Compound	Space group	Theory	Remark	Result
YPdGa	Pnma	LDA	-	total magnetic moment per formula unit 0.00 Bohr magnetons
BaMn2As2	I4/mmm	SCAN	not the ground state	magnetic moment 4.63 μB/formula unit
MgSnS2	R-3m	r²SCAN+rVV10	-	total magnetic moment 0.00 μB/formula unit
Li3Zn2Be8B3O16	P-4	r²SCAN	-	total magnetic moment 0.00 μB/formula unit
KTlSe2	I4/mcm	r²SCAN	-	total spin moment 0.00 μB per formula unit
CrH2Cl6	C2/c	r²SCAN+U+rVV10	-	total spin moment 2.00 μB/formula unit
YScCl3	C2/m	HSEsol	-	total spin moment 0.00 μB/formula unit
Mg2As2O7	C2	r²SCAN	-	net moment 0.00 μB/formula unit
Zn5Se4F2	I41/amd	r²SCAN+rVV10	-	magnetic moment per formula unit 0.00 μB
spinel V3O4	-	LDA	not the ground state	total spin moment 1.67 μB per formula unit
DyCu3Ga2	P6/mmm	HSE	other calculations of this phase find no net moment	net magnetic moment 4.62 μB/formula unit
NiGa15Si8Te8	C2	r²SCANh	-	total magnetic moment per formula unit 0.33 Bohr magnetons
YFe5	P6/mmm	GGA-PBEsol	-	net magnetisation 9.01 μB per formula unit
Ge3O5	P21/c	r²SCAN+rVV10	-	total magnetic moment 0.00 μB per formula unit
Ba6Mo5O20(BO3)	P-1	r²SCAN+U	the magnetic order is undecided	magnetic moment 1.00 μB per formula unit
SiTeS	I212121	r²SCAN+rVV10	-	total magnetic moment 0.00 μB per formula unit